crystal	symmetry	system	functional	result
Mg3BiSb	P2_1/m, No. 11	T = 300 K	r²SCAN+rVV10	wavenumber below which modes carry 50% of the heat in a polycrystal with 100 nm grains 40 1/cm; wavenumber below which modes carry 90% of the heat in a polycrystal with 100 nm grains 112 1/cm
cubic LiCl (100)/triclinic HfZrO4 (001) [baddeleyite (001)] heterojunction	-	-	r²SCAN+rVV10 with HSE06 band edges	valence band discontinuity ΔEv (positive if higher in LiCl) -0.368 eV; conduction band discontinuity ΔEc (positive if higher in LiCl) 2.16 eV
CaY2Zn6	P6/mmm, No. 191	-	DFT-r2SCAN	partial DOS of Ca 3d states at EF per eV and Ca atom 0.58; partial DOS of Y 4d states at EF per eV and Y atom 1.22; partial DOS of Zn 3d states at EF per eV and Zn atom 0.009
cubic InP (110)/hexagonal K3Bi (10-10) junction, coincidence cell 2	-	-	r²SCAN+rVV10	interface separation energy 0.557 J/m²; shortest interatomic distance across the interface 3.05 Å; interfacial dipole 2.10 eV